DFT results

compound, space group, theory, energy of formation [eV per atom]
Cs3H(SH)2, P4/n, r2SCAN+rVV10, -0.8